First-principles data

GGA-PBEsol gives NbMo3 (P4/mmm) a cell volume V of 63.20 Å³ and a number of formula units Z of 1.
LDA gives CuInSn6 (R-3, rhombohedral) a cell volume V (hexagonal axes, Z = 3) of 594.3 Å³.
r2SCAN-L gives Mg2ZnN2 (I4/mmm, tetragonal) a cell volume V of 117.8 Å³, a number of formula units Z of 2 and a volume per atom of 11.78 Å³.
rev-vdW-DF2 gives Sn3TeSe5 (R3, rhombohedral) a cell volume V (hexagonal axes) of 752.5 Å³, a number of atoms in the cell of 27 and a volume per atom of 27.87 Å³.
r2SCAN+rVV10 predicts that Bi3S4Cl (C2/m, monoclinic) has a cell volume V (Z = 2) of 391.8 Å³ and a volume per atom of 24.49 Å³.
r2SCANh gives Zn11SnMo12O48 (C2, monoclinic) a cell volume V (Z = 2) of 1568 Å³.
PET-OMat-S (machine-learned potential) gives IrNi6Cu5 (Immm, orthorhombic) a cell volume V (24 atoms) of 275.7 Å³ and a volume per atom of 11.49 Å³.
rev-vdW-DF2 predicts that In2B4N5P (P3m1) has a cell volume V of 135.7 Å³, a number of formula units Z of 1 and a volume per atom of 11.31 Å³.
HSE predicts that orthorhombic distrontium silicide has a cell volume V (Z = 4) of 400.6 Å³.
PET-OMAD-S (machine-learned potential) gives Ag2TeS2Se (Cmc2_1, orthorhombic) a cell volume V of 616.3 Å³ and a number of formula units Z of 4.
PET-OMat-S (machine-learned potential) predicts that BaCaZn2Ge2 (P-3m1, trigonal) has a cell volume V of 149.6 Å³, a number of atoms in the cell of 6 and a volume per atom of 24.93 Å³.
r2SCAN+rVV10 predicts that GaAl4P5 (R3m) has a cell volume V (hexagonal axes) of 611.7 Å³ and a number of formula units Z of 3.
r²SCAN predicts that Rb2AgCuF6 (Fm-3m) has a cell volume V of 606.4 Å³ and a number of atoms in the cell of 40.
GGA-PBEsol gives tetragonal BaTiO3 (P4mm) a cell volume V of 63.27 Å³, a number of atoms in the cell of 5 and a volume per atom of 12.65 Å³.
PET-OMAD-S+D3(BJ) (machine-learned potential) predicts that Hf3SSe5 (P31m, trigonal) has a cell volume V of 199.8 Å³, a number of atoms in the cell of 9 and a volume per atom of 22.20 Å³.
r2SCAN+D4 predicts that LaAlCO (P4/nmm, tetragonal) has a cell volume V of 120.0 Å³ and a number of atoms in the cell of 8.
r²SCAN predicts that PtB (platinum monoboride) (P-3m1, trigonal) has a cell volume V of 46.44 Å³ and a number of formula units Z of 2.
HSE gives ScCrV3MoO9 (P-3, trigonal) a cell volume V of 314.1 Å³ and a number of formula units Z of 2.
GGA-PBEsol gives LaNbS4 (P2/c, monoclinic) a cell volume V (12 atoms) of 272.6 Å³.
GGA-PBE gives MgZnSSe (Pmm2, orthorhombic) a cell volume V of 93.43 Å³ and a number of atoms in the cell of 4.
LC-ωPBE+SOC gives bixbyite aluminum(III) oxide a cell volume V (80 atoms) of 697.5 Å³ and a volume per atom of 8.719 Å³.
rVV10 predicts that ZrCuAl5 (P4/mmm, tetragonal) has a cell volume V (Z = 1) of 119.0 Å³.
r²SCAN predicts that NiZn2Ga (P6_3/mmc, hexagonal) has a cell volume V of 109.7 Å³ and a number of atoms in the cell of 8.
rVV10 gives Sn2PtS3Se3 (Cm, monoclinic) a cell volume V (Z = 2) of 426.5 Å³.
r²SCAN gives Au2InCuSb2 (R3m, rhombohedral) a cell volume V (hexagonal axes) of 415.1 Å³ and a number of atoms in the cell of 18.
PET-OMat-S (machine-learned potential) gives Hf2CSi (Pmn2_1, orthorhombic) a cell volume V (8 atoms) of 129.5 Å³.
r²SCAN predicts that Cs2BaW2O8 (C2/c) has a cell volume V of 1044 Å³ and a number of formula units Z of 4.
LDA predicts that Pb3Sn2Se2S3 (C2/m, monoclinic) has a cell volume V of 498.7 Å³ and a number of atoms in the cell of 20.
r²SCAN gives Sc2RuGa8 (P4/mmm) a cell volume V (11 atoms) of 185.5 Å³.
optB86b-vdW predicts that MgLaSn (P4/nmm) has a cell volume V of 168.0 Å³ and a number of atoms in the cell of 6.
r²SCAN gives Ti2AlSb3 (P-4m2, tetragonal) a cell volume V (Z = 1) of 122.1 Å³.
GGA-PBEsol gives Ga4P2SbAs (Cm, monoclinic) a cell volume V of 362.7 Å³ and a number of atoms in the cell of 16.